DFT results

We ran r²SCAN on Cs5KTi2O7 in P-1 and found that its net magnetic moment is 0.00 μB per atom.